orthorhombic Ga₂PtY₅ [Pbam]
functional: r2SCAN meta-GGA
absorption of a small sphere in water (400 to 700 nm): 22 μm²/μm³
absorption of a small sphere in water (700 to 1350 nm): 5.8 μm²/μm³

hexagonal Ti₄SiPN₂ [P6̄m2]
functional: r2SCAN meta-GGA
resistivity times mean free path along worst axis: 25.6 ×10⁻¹⁶ Ω m²